Calculated properties

According to r²SCAN, ScPtGaGe (Cmc2_1, no. 36) has an absorptive part of the interband relative permittivity at 0.5 eV of 37, an absorptive part of the interband relative permittivity at 0.75 eV of 22, an absorptive part of the interband relative permittivity at 1 eV of 23, an absorptive part of the interband relative permittivity at 1.25 eV of 30, an absorptive part of the interband relative permittivity at 1.5 eV of 29 and an absorptive part of the interband relative permittivity at 2 eV of 21.
According to r²SCAN, BaAgInSn2 (I-4m2, no. 119) has an absorptive part of the interband relative permittivity at 3 eV of 15 and an absorptive part of the interband relative permittivity at 5 eV of 5.3.
According to r²SCAN, Ta2Nb5Ga (I4/mmm, no. 139) has an absorptive part of the interband relative permittivity at 3 eV of 16 and an absorptive part of the interband relative permittivity at 5 eV of 16.
At the r²SCAN level, NbVGe4 (C2/m, no. 12) shows an absorptive part of the interband relative permittivity at 3 eV of 23 and an absorptive part of the interband relative permittivity at 5 eV of 17.
According to r²SCAN, Th2AlSi2 (Immm, no. 71) has an absorptive part of the interband relative permittivity at 0.5 eV of 55, an absorptive part of the interband relative permittivity at 0.75 eV of 34, an absorptive part of the interband relative permittivity at 1 eV of 35, an absorptive part of the interband relative permittivity at 1.25 eV of 35, an absorptive part of the interband relative permittivity at 1.5 eV of 31 and an absorptive part of the interband relative permittivity at 2 eV of 27.
According to r²SCAN, Ca2CoRu3Si4 (P-4m2, no. 115) has an absorptive part of the interband relative permittivity at 0.5 eV of 40, an absorptive part of the interband relative permittivity at 0.75 eV of 33, an absorptive part of the interband relative permittivity at 1 eV of 35, an absorptive part of the interband relative permittivity at 1.25 eV of 20, an absorptive part of the interband relative permittivity at 1.5 eV of 17 and an absorptive part of the interband relative permittivity at 2 eV of 15.
According to r²SCAN, La2Au2SnGe (P3m1, no. 156) has an absorptive part of the interband relative permittivity at 0.5 eV of 4.6, an absorptive part of the interband relative permittivity at 0.75 eV of 9.5, an absorptive part of the interband relative permittivity at 1 eV of 16, an absorptive part of the interband relative permittivity at 1.25 eV of 43, an absorptive part of the interband relative permittivity at 1.5 eV of 50 and an absorptive part of the interband relative permittivity at 2 eV of 17.
According to r²SCAN, Sr2PdAu2 (C2/m, no. 12) has an absorptive part of the interband relative permittivity at 0.5 eV of 48, an absorptive part of the interband relative permittivity at 0.75 eV of 32, an absorptive part of the interband relative permittivity at 1 eV of 17, an absorptive part of the interband relative permittivity at 1.25 eV of 11, an absorptive part of the interband relative permittivity at 1.5 eV of 12 and an absorptive part of the interband relative permittivity at 2 eV of 9.9.